DFT results

Compound  Symmetry  Functional  Remark  Result
tetragonal Au2RhTa  No. 123  r2SCAN  -  volume of the unit cell 65.44 Å³; number of atoms in the cell 4; volume per atom 16.36 Å³
hexagonal Ir3Si2Th  No. 191  r²SCAN+rVV10  -  unit cell volume (6 atoms) 99.00 Å³
rhombohedral AgAu2In2Pt  No. 160  r2SCAN  -  unit cell volume (hexagonal axes) 382.4 Å³; number of atoms in the cell 18; volume per atom 21.25 Å³
AuAsTe  P-1  r²SCAN+rVV10  -  volume of the conventional unit cell 153.1 Å³; number of formula units Z 2
TiMoS4  R3m  optB88-vdW  -  unit-cell volume (hexagonal axes) 338.4 Å³; number of formula units Z 3; volume per atom 18.80 Å³
rhombohedral F6HgPb  No. 148  PBEsol  doubtful: two programs disagree under PBEsol  unit cell volume (hexagonal axes, 24 atoms) 400.3 Å³
orthorhombic AlIn5Ni10  No. 71  r2SCAN  -  conventional cell volume 433.2 Å³; number of formula units Z 2
orthorhombic Si6VW2  No. 69  PBE  -  conventional cell volume 485.2 Å³; number of atoms in the cell 36
orthorhombic BaBr2O4  No. 68  r2SCAN  -  conventional cell volume (28 atoms) 541.5 Å³
trigonal CIn2O  No. 156  SevenNet-l3i5 (machine-learned potential)  -  unit-cell volume 67.28 Å³; number of atoms in the cell 4
zinc-blende Si0.5Ge0.5  No. 216  Tersoff (force field)  -  cell volume (8 atoms) 170.2 Å³
SrPt2Zn3  Cmcm  PBEsol  -  unit-cell volume (Z = 4) 446.0 Å³; volume per atom 18.58 Å³